formula, space group, theory, result
CsCdTiCl6, "C2, no. 5", r2SCAN+U+rVV10, unit cell volume (18 atoms) 577.4 Å³; volume per atom 32.08 Å³
MnReS4, P-1, PET-OMat-S+D3(BJ) (machine-learned potential), unit cell volume (Z = 2) 200.6 Å³
RbBiS2, "R-3m, no. 166", SCAN, unit cell volume (hexagonal axes) 344.6 Å³; number of atoms in the cell 12; volume per atom 28.72 Å³
RbBiF6 (rubidium hexafluorobismuthate), "R-3, no. 148", DFT (r2SCAN), unit cell volume (hexagonal axes) 401.5 Å³; number of atoms in the cell 24